[MS-B86bl] TiRu6P4 [P-6m2]: unit cell volume (11 atoms) = 147.2 Å³